DFT results

## FeCoSn2 in P2/m
r2SCAN results
net spin moment: 0.00 μ_B/atom

## Ca2MnI6 in P-31m, sheet, 2 layers
SOGGA results
net spin moment: 0.56 μ_B/atom

## tetragonal Ti3CrRh2 in P4/mmm, tetragonal
r2SCAN results
net spin moment: 0.08 μ_B/atom

## tetragonal dimanganese phosphide (Mn2P) in P4/nmm, tetragonal
r2SCAN results
net spin moment: 0.00 μ_B/atom

## Te2SO7 in Pmn21
r2SCAN results
net spin moment: 0.00 μ_B/atom

## monoclinic Ta2O5(CO2) in P21/c, monoclinic
r2SCAN+rVV10 results
net spin moment: 0.00 μ_B/atom

## tetragonal Ti2Mn2RhIrGe2 in P-4m2, tetragonal
r2SCAN results
net spin moment: 0.00 μ_B/atom

## Cu2GeTe3 in Imm2
r2SCAN results
net spin moment: 0.00 μ_B/atom

## cubic VCu3 in Pm-3m, cubic
PBEsol results
net spin moment: 0.74 μ_B/atom

## tetragonal MnFeSe2 in I-42d, tetragonal
HSE06 results
net spin moment: 0.25 μ_B/atom

## Ba6MgIn in I4/mmm
r2SCAN results
net spin moment: 0.00 μ_B/atom

## VRh2Au2 in I4/mmm
r2SCAN results
net spin moment: 0.18 μ_B/atom